Ag₂Au intermetallic (Immm) | r2SCAN | stiffness coefficient c44: 42.7 GPa | stiffness coefficient c55: 15.3 GPa | stiffness coefficient c66: 41.4 GPa